Task: estimate the r2SCAN+rVV10 result for hexagonal AuRbCl2 in P63/mmc, #194.
Answer: unit cell volume 329.3 Å³, number of atoms in the cell 8 and volume per atom 41.16 Å³

Q: What does PET-MAD-S 1.6+D3(BJ) (machine-learned potential) give for trigonal MoWO4 in P-3m1, #164?
A: The unit cell volume is 139.3 Å³ and the number of formula units Z is 2.

Q: What does MACE-MPA-0 (machine-learned potential) give for Sr2MgWO6 in I4/m?
A: The cell volume V is 259.0 Å³ and the number of atoms in the cell is 20.

Task: estimate the GGA-PBEsol result for orthorhombic Ni3CuIr4 in Fmm2, #42.
Answer: conventional cell volume (Z = 4) 401.7 Å³

Q: What does r2SCAN+rVV10 give for cubic Bi12InRh4 in Im-3, #204?
A: The cell volume V is 912.9 Å³, the number of formula units Z is 2 and the volume per atom is 26.85 Å³.

Task: estimate the HSE result for monoclinic NbZrN2 in C2/m, #12.
Answer: unit cell volume 89.31 Å³, number of formula units Z 2 and volume per atom 11.16 Å³

Task: estimate the r2SCAN+rVV10 result for tetragonal ZrSb2 in P4/nmm, #129.
Answer: volume of the unit cell 310.6 Å³ and number of atoms in the cell 12

Task: estimate the r²SCAN result for tetragonal In5Pt in I4/mcm, #140.
Answer: conventional cell volume 555.0 Å³ and number of formula units Z 4

Q: What does r2SCAN+rVV10 give for trigonal Y2BaTe3 in P-3m1, #164?
A: The cell volume V is 196.8 Å³ and the number of formula units Z is 1.

Q: What does r²SCAN give for beta-MoGe2 in I4/mmm, #139?
A: The unit cell volume (6 atoms) is 90.24 Å³.

Task: estimate the vdW-DF2 result for monoclinic Y2K2Se3S in Cm, #8.
Answer: volume of the unit cell (16 atoms) 485.9 Å³ and volume per atom 30.37 Å³

Q: What does r2SCAN+rVV10 give for monoclinic Cu3TlSe2 in C2/m, #12?
A: The unit-cell volume (Z = 4) is 459.8 Å³.